DFT results

r2SCAN+U+rVV10 run on CsW₃Cl₉ (P3̄), temperature: 300 K finished: κL = 0.65 W/m-K, phonon thermal conductivity of the isotopically pure crystal = 0.66 W/m-K, polycrystalline lattice thermal conductivity (100 nm grain size) = 0.53 W/m-K, thermal diffusivity of the lattice = 0.42 mm²/s, volumetric heat capacity at constant volume = 1.53 MJ/(m³ K), heat-capacity-weighted anharmonic phonon linewidth as a percentage of frequency = 1.7
r2SCAN+U run on Mg(VO)₂(PO₄)₂ (P2₁/c), temperature: 300 K finished: a-axis lattice thermal conductivity = 7.9 W/m-K, lattice thermal conductivity along [010] = 5.3 W/m-K, lattice thermal conductivity κl in the c direction = 4.6 W/m-K